DFT (r2SCAN) predicts that monoclinic Ta5 W1 (C2/m) has a mean distance from Ta to its 8 nearest neighbours of 2.851 Å.